| formula | symmetry | functional | conventional cell volume [Å³] | number of formula units Z | volume per atom [Å³] |
|---|---|---|---|---|---|
| Sn4Te3S | Pm-3m, No. 221 | PET-OMat-S (machine-learned potential) | 248.3 | 1 | 31.04 |